{"formula": "MgHfTi", "sg": "P4/nmm, tetragonal", "xc": "DFT (r2SCAN)", "occupation n_5d per Hf atom": 3.4, "occupied Hf 5d band center relative to the Fermi level [eV]": -1.48, "occupation n_3d per Ti atom": 2.8, "occupied Ti 3d band center relative to the Fermi level [eV]": -1.27}
{"formula": "Fr3Ca2I2Cl5", "sg": "I4/mmm", "xc": "r2SCAN+rVV10", "occupation n_5p per I atom": 5.7, "mean energy of the filled iodine 5p states measured from the valence band edge [eV]": -0.41, "occupation n_3p per Cl atom": 5.8, "mean energy of the filled chlorine 3p states measured from the valence band edge [eV]": -2.04}
{"formula": "Sn2SeCl2", "sg": "R-3m, rhombohedral", "xc": "r2SCAN+rVV10", "occupation n_5s per Sn atom": 1.9, "mean energy of the filled tin 5s states measured from the valence band edge [eV]": -5.43, "occupation n_5p per Sn atom": 1.5, "occupation n_4p per Se atom": 4.6, "mean energy of the filled selenium 4p states measured from the valence band edge [eV]": -2.67, "occupation n_3p per Cl atom": 5.4}
{"formula": "Sr6MnIn(BO3)6", "sg": "P-1, triclinic", "xc": "r2SCAN+U", "occupation n_2p per B atom": 1.0, "mean energy of the filled boron 2p states measured from the valence band edge [eV]": -5.02, "occupation n_2p per O atom": 5.1, "mean energy of the filled oxygen 2p states measured from the valence band edge [eV]": -3.35}
{"formula": "BaFeF5", "sg": "C2/c, monoclinic", "xc": "r2SCAN+U", "occupation n_5p per Ba atom": 6.0, "mean energy of the filled barium 5p states measured from the valence band edge [eV]": -9.43, "occupation n_3d per Fe atom": 5.5, "mean energy of the filled iron 3d states measured from the valence band edge [eV]": -5.23, "occupation n_2p per F atom": 5.7, "mean energy of the filled fluorine 2p states measured from the valence band edge [eV]": -2.23}
{"formula": "VMnNi2", "sg": "P4/mmm, tetragonal", "xc": "DFT (r2SCAN)", "occupation n_3d per V atom": 3.9, "occupied V 3d band center relative to the Fermi level [eV]": -2.35, "occupation n_3d per Mn atom": 5.8, "occupied Mn 3d band center relative to the Fermi level [eV]": -2.73, "occupation n_3d per Ni atom": 8.8, "occupied Ni 3d band center relative to the Fermi level [eV]": -2.37}
{"formula": "FrAgAu2S2", "sg": "C2/m, monoclinic", "xc": "r2SCAN+rVV10", "occupation n_4d per Ag atom": 9.8, "mean energy of the filled silver 4d states measured from the valence band edge [eV]": -3.92, "occupation n_5d per Au atom": 9.6, "mean energy of the filled gold 5d states measured from the valence band edge [eV]": -3.66, "occupation n_3p per S atom": 4.8, "mean energy of the filled sulfur 3p states measured from the valence band edge [eV]": -3.35}
{"formula": "Tl5AmS4", "sg": "C2/m, monoclinic", "xc": "r2SCAN+rVV10", "occupation n_6s per Tl atom": 1.7, "occupied Tl 6s band center relative to the Fermi level [eV]": -4.96, "occupation n_6p per Tl atom": 1.1, "occupation n_6d per Am atom": 2.0, "occupation n_5f per Am atom": 6.4, "occupied Am 5f band center relative to the Fermi level [eV]": -0.93}